| formula | method | remark | electron barrier [eV] | hole barrier [eV] |
|---|---|---|---|---|
| tetragonal Ir₃Si(001) on top of orthorhombic ZrO₂(100) | r2SCAN+rVV10 with HSE06 band edges | this method failed a lab check: a barrier's change between two metals on one substrate | 1.92 | 3.58 |